First-principles data

With r²SCAN, we obtain for ZnPdIrHf (space group F-43m) a states at the Fermi level per eV per atom of its element (Hf 5d) of 0.57, a states at the Fermi level per eV per atom of its element (Ir 5d) of 0.43, a states at the Fermi level per eV per atom of its element (Pd 4d) of 0.28 and a states at the Fermi level per eV per atom of its element (Zn 3d) of 0.009.
With r²SCAN, we obtain for CoAs2 (space group Pbca) a distance to the next valence band of 0.10 eV.
Calculations on Zn3Ir2Ba (space group Cmcm) with r²SCAN yield a colour CIELAB (L*) of 77, a colour CIELAB (a*) of 1, a colour CIELAB (b*) of 6 and a colour CIELAB (C*) of 6.
With r²SCAN, we obtain for Mg4Ir2In5 (space group P2/m) an elastic constant (C11) of 98.6 GPa, an elastic constant (C12) of 31.4 GPa, an elastic constant (C13) of 43.7 GPa, an elastic constant (C22) of 115 GPa, an elastic constant (C23) of 33.7 GPa and an elastic constant (C33) of 97.7 GPa.
With r2SCAN+rVV10, we obtain for ScYH2Cl4 (space group P-6m2) an electrons per atom (filled shells, Y 4d) of 1.9, an electrons per atom (filled shells, Sc 3d) of 1.6, an electrons per atom (filled shells, H 1s) of 1.2, a band centre from the valence band top (filled shells, H 1s) of -2.48 eV, an electrons per atom (filled shells, Cl 3p) of 5.4 and a band centre from the valence band top (filled shells, Cl 3p) of -2.63 eV.
Calculations on Y6C2PSe3 (space group C2/m) with r²SCAN yield a plasma frequency of 3.01 eV, a rms Fermi velocity of 6.53 ×10⁵ m/s, a resistivity times mean free path of 36.3 ×10⁻¹⁶ Ω m², a lowest plasma frequency of 2.50 eV, a highest plasma frequency of 3.42 eV and a resistivity times mean free path along best axis of 29.0 ×10⁻¹⁶ Ω m².
Calculations on Co_Mn (next to 10 Ir and 2 Mn) in Ir5Mn3 (space group Cmmm) (1 in 12) with r²SCAN yield a lattice constant a of 7.362 Å, a lattice constant b of 7.767 Å, a lattice constant c of 3.875 Å, a mean distance from the doped site to its 12 nearest neighbours of 2.682 Å and a change in volume per atom of -0.320 %.
Calculations on RhMoTa2 (space group P4/mmm) with r²SCAN yield a resistivity times mean free path along worst axis of 11.2 ×10⁻¹⁶ Ω m².